First-principles data

At the DFT-r2SCAN level, La3MgCo8 (space group R3m) shows a hull distance of 127 meV per atom, a cohesive energy (E$_{coh}$) of 4.20 eV atom⁻¹, a Fermi-level density of states of 0.62 per eV per atom, a bare Sommerfeld coefficient of 17.6 mJ/(mol K²) and a D$_{calc}$ of 7.80 g/cc.

At the DFT-r2SCAN level, Rh$_8$Mo (space group I4/mmm, No. 139) shows a hull distance of 0.0 meV per atom, a cohesive energy (E$_{coh}$) of 5.60 eV atom⁻¹, a Fermi-level density of states of 0.99 per eV per atom, a bare Sommerfeld coefficient of 21.06 mJ/(mol K²) and a D$_{calc}$ of 12.23 g/cc.